Calculated properties

| Formula | Space group | Theory | Remark | Result |
|---|---|---|---|---|
| W₃MoS₆Te₂ | Pm, No. 6 | PBE+D3(BJ) | - | volume of the conventional unit cell 231.3 Å³; number of formula units Z 1; volume per atom 19.28 Å³ |
| CaNi3P2 | C2/m | DFT (r2SCAN) | - | volume of the conventional unit cell (36 atoms) 482.0 Å³ |
| Y₈CoIr₃Pd₂ | Pm, No. 6 | DFT-PBEsol | - | unit cell volume 306.5 Å³; number of atoms in the cell 14; volume per atom 21.89 Å³ |
| ordered Sn₀.₄Si₀.₆ | Cm, No. 8 | DFT-PBEsol | - | unit cell volume 500.9 Å³; number of atoms in the cell 20; volume per atom 25.05 Å³ |
| Ba2SrCd2 | P-3m1 | DFT (r2SCAN) | - | volume of the conventional unit cell (5 atoms) 212.8 Å³ |
| RuSn | P6/mmm, No. 191 | DFT (r2SCAN) | - | volume of the unit cell 118.4 Å³; number of formula units Z 3; volume per atom 19.74 Å³ |
| La₂MgAlO₆ | R3̄, No. 148 | DFT (r2SCAN) | - | volume of the unit cell (hexagonal axes, Z = 3) 347.7 Å³ |
| BaZn(CO3)2 | R-3c | r2SCANh | - | cell volume V (hexagonal axes) 740.4 Å³; number of atoms in the cell 60 |
| Heusler MnRu₂Si | Fm3̄m, No. 225 | MACE-MPA-0 (machine-learned potential) | not the ground state | cell volume (Z = 4) 208.3 Å³ |
| TiNbO₄ | Cmmm, No. 65 | DFT-PBEsol | - | volume of the unit cell (12 atoms) 132.2 Å³; volume per atom 11.02 Å³ |
| Ga₄Al₂O₉ | C2/m, No. 12 | DFT (r2SCAN) | - | cell volume (60 atoms) 604.8 Å³; volume per atom 10.08 Å³ |
| NiPd₂O₅ | Cmcm, No. 63 | r2SCAN+U | - | volume of the unit cell (32 atoms) 353.3 Å³ |
| InSc₂BN₄ | I4̄m2, No. 119 | MACE-MPA-0 (machine-learned potential) | - | cell volume 179.3 Å³; number of formula units Z 2 |
| Fe₃(HPO₄)₂(OH)₅·2H₂O | P1, No. 1 | r2SCAN+U+rVV10 | - | volume of the unit cell (31 atoms) 264.1 Å³; volume per atom 8.520 Å³ |
| LiCuAl₂SeTe₃ | P1, No. 1 | DFT-PBEsol | - | volume of the unit cell (Z = 1) 210.3 Å³ |
| Li₂WO₃(TeO₃) | R3, No. 146 | r2SCAN+rVV10 | - | unit cell volume (hexagonal axes, 30 atoms) 348.0 Å³ |
| NbPt₂Se₄STe | Cm, No. 8 | DFT (r2SCAN) | - | unit cell volume 414.0 Å³; number of atoms in the cell 18; volume per atom 23.00 Å³ |
| Ga₇N₃As₄ | R3, No. 146 | hybrid DFT (HSE06) | - | volume of the unit cell (hexagonal axes) 714.6 Å³; number of atoms in the cell 42 |
| AuGaO₂ | P6₃/mmc, No. 194 | DFT (LDA) | - | cell volume V (Z = 2) 92.94 Å³ |
| NeP₂ | P6₃/mmc, No. 194 | r2SCAN+D4 | - | unit-cell volume 136.3 Å³; number of formula units Z 2; volume per atom 22.71 Å³ |
| TaW₂Mo₂ | C2/m, No. 12 | DFT-PBEsol | - | unit cell volume 159.0 Å³; number of atoms in the cell 10; volume per atom 15.90 Å³ |
| RuRh5 | P2/m | DFT (r2SCAN) | - | cell volume (6 atoms) 82.06 Å³ |
| Nb₃Ta₂W₃ | Immm, No. 71 | hybrid DFT (HSE06) | - | unit cell volume (16 atoms) 272.6 Å³; volume per atom 17.04 Å³ |
| Zr₆InGa₂N₃ | C2/m, No. 12 | hybrid DFT (HSE06) | - | cell volume V 394.3 Å³; number of formula units Z 2 |